First-principles data

We ran r²SCAN+rVV10 on HfNCl (hafnium chloronitride) [R3̄m, #166] and found that its one-dimensional r.m.s. amplitude of vibration of hafnium atoms at 0 K is 0.028 angstrom, its one-dimensional r.m.s. amplitude of vibration of nitrogen atoms at 0 K is 0.049 angstrom and its one-dimensional r.m.s. amplitude of vibration of chlorine atoms at 0 K is 0.052 angstrom.

We ran DFT (r2SCAN) on CaFe2O4-type strontium yttrate and found that its one-dimensional r.m.s. amplitude of vibration of strontium atoms at 0 K is 0.040 angstrom, its one-dimensional r.m.s. amplitude of vibration of yttrium atoms at 0 K is 0.034 angstrom and its one-dimensional r.m.s. amplitude of vibration of oxygen atoms at 0 K is 0.058 angstrom.

When ordered Sr₀.₇₅Ca₀.₂₅S [P4/mmm, #123] is calculated with r²SCAN+rVV10, the one-dimensional r.m.s. amplitude of vibration of strontium atoms at 0 K is 0.041 angstrom, the one-dimensional r.m.s. amplitude of vibration of calcium atoms at 0 K is 0.054 angstrom and the one-dimensional r.m.s. amplitude of vibration of sulfur atoms at 0 K is 0.053 angstrom.

When CaO₆RhSr₂ [P2₁/c, #14] is calculated with DFT (r2SCAN), the one-dimensional r.m.s. amplitude of vibration of strontium atoms at 0 K is 0.043 angstrom, the one-dimensional r.m.s. amplitude of vibration of calcium atoms at 0 K is 0.044 angstrom, the one-dimensional r.m.s. amplitude of vibration of rhodium atoms at 0 K is 0.030 angstrom and the one-dimensional r.m.s. amplitude of vibration of oxygen atoms at 0 K is 0.061 angstrom.

We ran r²SCAN+rVV10 on K₂P₂Pd [Cmcm, #63] and found that its one-dimensional r.m.s. amplitude of vibration of potassium atoms at 0 K is 0.067 angstrom, its one-dimensional r.m.s. amplitude of vibration of palladium atoms at 0 K is 0.044 angstrom and its one-dimensional r.m.s. amplitude of vibration of phosphorus atoms at 0 K is 0.058 angstrom.

When Mn₂O₈Pd₃ [C2/m, #12] is calculated with r²SCAN+U, the one-dimensional r.m.s. amplitude of vibration of manganese atoms at 0 K is 0.044 angstrom, the one-dimensional r.m.s. amplitude of vibration of palladium atoms at 0 K is 0.030 angstrom and the one-dimensional r.m.s. amplitude of vibration of oxygen atoms at 0 K is 0.054 angstrom.

When ordered ZnGe₀.₅Si₀.₅N₂ [P2₁, #4] is calculated with DFT (r2SCAN), the one-dimensional r.m.s. amplitude of vibration of zinc atoms at 0 K is 0.039 angstrom, the one-dimensional r.m.s. amplitude of vibration of germanium atoms at 0 K is 0.032 angstrom, the one-dimensional r.m.s. amplitude of vibration of silicon atoms at 0 K is 0.038 angstrom and the one-dimensional r.m.s. amplitude of vibration of nitrogen atoms at 0 K is 0.048 angstrom.

When Ni₂B (dinickel boride) [I4/mcm, #140] is calculated with DFT (r2SCAN), the one-dimensional r.m.s. amplitude of vibration of nickel atoms at 0 K is 0.038 angstrom and the one-dimensional r.m.s. amplitude of vibration of boron atoms at 0 K is 0.060 angstrom.

We ran r²SCAN+U on Ba₂CaCr₂O₆ [I4/mmm, #139] and found that its one-dimensional r.m.s. amplitude of vibration of barium atoms at 0 K is 0.034 angstrom, its one-dimensional r.m.s. amplitude of vibration of calcium atoms at 0 K is 0.047 angstrom, its one-dimensional r.m.s. amplitude of vibration of chromium atoms at 0 K is 0.037 angstrom and its one-dimensional r.m.s. amplitude of vibration of oxygen atoms at 0 K is 0.058 angstrom.

We ran r²SCAN+rVV10 on RbMgI₃ (rubidium magnesium triiodide) [Pnma, #62] and found that its one-dimensional r.m.s. amplitude of vibration of rubidium atoms at 0 K is 0.057 angstrom, its one-dimensional r.m.s. amplitude of vibration of magnesium atoms at 0 K is 0.067 angstrom and its one-dimensional r.m.s. amplitude of vibration of iodine atoms at 0 K is 0.047 angstrom.

When GaTaO₄ (gallium orthotantalate) [Cmmm, #65] is calculated with DFT (r2SCAN), the one-dimensional r.m.s. amplitude of vibration of gallium atoms at 0 K is 0.037 angstrom, the one-dimensional r.m.s. amplitude of vibration of tantalum atoms at 0 K is 0.029 angstrom and the one-dimensional r.m.s. amplitude of vibration of oxygen atoms at 0 K is 0.052 angstrom.

We ran DFT (r2SCAN) on t-sodium tetrathioantimonate and found that its one-dimensional r.m.s. amplitude of vibration of sodium atoms at 0 K is 0.086 angstrom, its one-dimensional r.m.s. amplitude of vibration of antimony atoms at 0 K is 0.041 angstrom and its one-dimensional r.m.s. amplitude of vibration of sulfur atoms at 0 K is 0.063 angstrom.

We ran DFT (r2SCAN) on epsilon-Bi2O3 [Pccn] and found that its one-dimensional r.m.s. amplitude of vibration of bismuth atoms at 0 K is 0.034 angstrom and its one-dimensional r.m.s. amplitude of vibration of oxygen atoms at 0 K is 0.063 angstrom.

When fergusonite gadolinium orthoniobate is calculated with DFT (r2SCAN), the one-dimensional r.m.s. amplitude of vibration of gadolinium atoms at 0 K is 0.031 angstrom, the one-dimensional r.m.s. amplitude of vibration of niobium atoms at 0 K is 0.033 angstrom and the one-dimensional r.m.s. amplitude of vibration of oxygen atoms at 0 K is 0.057 angstrom.

We ran DFT (r2SCAN) on CrMg₂N₃ [Cmc2₁, #36] and found that its one-dimensional r.m.s. amplitude of vibration of magnesium atoms at 0 K is 0.053 angstrom, its one-dimensional r.m.s. amplitude of vibration of chromium atoms at 0 K is 0.036 angstrom and its one-dimensional r.m.s. amplitude of vibration of nitrogen atoms at 0 K is 0.054 angstrom.

When As₄BeMgSi₂ [I4̄, #82] is calculated with DFT (r2SCAN), the one-dimensional r.m.s. amplitude of vibration of magnesium atoms at 0 K is 0.057 angstrom, the one-dimensional r.m.s. amplitude of vibration of beryllium atoms at 0 K is 0.071 angstrom, the one-dimensional r.m.s. amplitude of vibration of silicon atoms at 0 K is 0.048 angstrom and the one-dimensional r.m.s. amplitude of vibration of arsenic atoms at 0 K is 0.041 angstrom.

We ran DFT (r2SCAN) on Li₅O₆Tc [C2/m, #12] and found that its one-dimensional r.m.s. amplitude of vibration of lithium atoms at 0 K is 0.087 angstrom, its one-dimensional r.m.s. amplitude of vibration of technetium atoms at 0 K is 0.032 angstrom and its one-dimensional r.m.s. amplitude of vibration of oxygen atoms at 0 K is 0.055 angstrom.

When Hf5Al2C3 [R-3m] is calculated with DFT (r2SCAN), the one-dimensional r.m.s. amplitude of vibration of hafnium atoms at 0 K is 0.026 angstrom, the one-dimensional r.m.s. amplitude of vibration of aluminum atoms at 0 K is 0.060 angstrom and the one-dimensional r.m.s. amplitude of vibration of carbon atoms at 0 K is 0.050 angstrom.

We ran r²SCAN+U on LaMoO₆Sr₂ [P2₁/c, #14] and found that its one-dimensional r.m.s. amplitude of vibration of strontium atoms at 0 K is 0.043 angstrom, its one-dimensional r.m.s. amplitude of vibration of lanthanum atoms at 0 K is 0.034 angstrom, its one-dimensional r.m.s. amplitude of vibration of molybdenum atoms at 0 K is 0.032 angstrom and its one-dimensional r.m.s. amplitude of vibration of oxygen atoms at 0 K is 0.063 angstrom.

We ran DFT (r2SCAN) on AsRhZr [F4̄3m, #216] and found that its one-dimensional r.m.s. amplitude of vibration of zirconium atoms at 0 K is 0.034 angstrom, its one-dimensional r.m.s. amplitude of vibration of rhodium atoms at 0 K is 0.034 angstrom and its one-dimensional r.m.s. amplitude of vibration of arsenic atoms at 0 K is 0.037 angstrom.

We ran DFT (r2SCAN) on AgCdCuS₄Si [I4̄, #82] and found that its one-dimensional r.m.s. amplitude of vibration of silver atoms at 0 K is 0.053 angstrom, its one-dimensional r.m.s. amplitude of vibration of copper atoms at 0 K is 0.055 angstrom, its one-dimensional r.m.s. amplitude of vibration of cadmium atoms at 0 K is 0.047 angstrom, its one-dimensional r.m.s. amplitude of vibration of silicon atoms at 0 K is 0.048 angstrom and its one-dimensional r.m.s. amplitude of vibration of sulfur atoms at 0 K is 0.052 angstrom.

We ran r²SCAN+U on Co₃(BO₃)₂ (cobalt(II) orthoborate) [P2₁2₁2, #18] and found that its one-dimensional r.m.s. amplitude of vibration of cobalt atoms at 0 K is 0.041 angstrom, its one-dimensional r.m.s. amplitude of vibration of boron atoms at 0 K is 0.052 angstrom and its one-dimensional r.m.s. amplitude of vibration of oxygen atoms at 0 K is 0.054 angstrom.

We ran DFT (r2SCAN) on DyO₂Rb [R3̄m, #166] and found that its one-dimensional r.m.s. amplitude of vibration of rubidium atoms at 0 K is 0.047 angstrom, its one-dimensional r.m.s. amplitude of vibration of dysprosium atoms at 0 K is 0.030 angstrom and its one-dimensional r.m.s. amplitude of vibration of oxygen atoms at 0 K is 0.057 angstrom.

We ran DFT (r2SCAN) on double perovskite O₆SbSr₂Y and found that its one-dimensional r.m.s. amplitude of vibration of strontium atoms at 0 K is 0.041 angstrom, its one-dimensional r.m.s. amplitude of vibration of yttrium atoms at 0 K is 0.033 angstrom, its one-dimensional r.m.s. amplitude of vibration of antimony atoms at 0 K is 0.028 angstrom and its one-dimensional r.m.s. amplitude of vibration of oxygen atoms at 0 K is 0.059 angstrom.

When SrB₂O₄ (strontium metaborate) [P2₁/c, #14] is calculated with DFT (r2SCAN), the one-dimensional r.m.s. amplitude of vibration of strontium atoms at 0 K is 0.039 angstrom, the one-dimensional r.m.s. amplitude of vibration of boron atoms at 0 K is 0.050 angstrom and the one-dimensional r.m.s. amplitude of vibration of oxygen atoms at 0 K is 0.051 angstrom.

We ran DFT (r2SCAN) on ordered Hg₀.₂₅Zn₀.₇₅S [P4̄3m, #215] and found that its one-dimensional r.m.s. amplitude of vibration of mercury atoms at 0 K is 0.043 angstrom, its one-dimensional r.m.s. amplitude of vibration of zinc atoms at 0 K is 0.048 angstrom and its one-dimensional r.m.s. amplitude of vibration of sulfur atoms at 0 K is 0.050 angstrom.

We ran r²SCAN+rVV10 on HfSe₃ (hafnium triselenide) [P2₁/m, #11] and found that its one-dimensional r.m.s. amplitude of vibration of hafnium atoms at 0 K is 0.031 angstrom and its one-dimensional r.m.s. amplitude of vibration of selenium atoms at 0 K is 0.043 angstrom.

We ran DFT (r2SCAN) on As₂O₇SrZn [P2₁/c, #14] and found that its one-dimensional r.m.s. amplitude of vibration of strontium atoms at 0 K is 0.043 angstrom, its one-dimensional r.m.s. amplitude of vibration of zinc atoms at 0 K is 0.043 angstrom, its one-dimensional r.m.s. amplitude of vibration of arsenic atoms at 0 K is 0.036 angstrom and its one-dimensional r.m.s. amplitude of vibration of oxygen atoms at 0 K is 0.060 angstrom.

When N₈TaTi₇ [Fm3̄m, #225] is calculated with DFT (r2SCAN), the one-dimensional r.m.s. amplitude of vibration of titanium atoms at 0 K is 0.040 angstrom, the one-dimensional r.m.s. amplitude of vibration of tantalum atoms at 0 K is 0.027 angstrom and the one-dimensional r.m.s. amplitude of vibration of nitrogen atoms at 0 K is 0.049 angstrom.

When NASICON-type silver titanium phosphate is calculated with DFT (r2SCAN), the one-dimensional r.m.s. amplitude of vibration of silver atoms at 0 K is 0.064 angstrom, the one-dimensional r.m.s. amplitude of vibration of titanium atoms at 0 K is 0.039 angstrom, the one-dimensional r.m.s. amplitude of vibration of phosphorus atoms at 0 K is 0.040 angstrom and the one-dimensional r.m.s. amplitude of vibration of oxygen atoms at 0 K is 0.063 angstrom.

We ran DFT (r2SCAN) on InO₃Sc [R3̄, #148] and found that its one-dimensional r.m.s. amplitude of vibration of scandium atoms at 0 K is 0.040 angstrom, its one-dimensional r.m.s. amplitude of vibration of indium atoms at 0 K is 0.032 angstrom and its one-dimensional r.m.s. amplitude of vibration of oxygen atoms at 0 K is 0.054 angstrom.

We ran r²SCAN+rVV10 on NdRbS₂ [R3̄m, #166] and found that its one-dimensional r.m.s. amplitude of vibration of rubidium atoms at 0 K is 0.051 angstrom, its one-dimensional r.m.s. amplitude of vibration of neodymium atoms at 0 K is 0.036 angstrom and its one-dimensional r.m.s. amplitude of vibration of sulfur atoms at 0 K is 0.053 angstrom.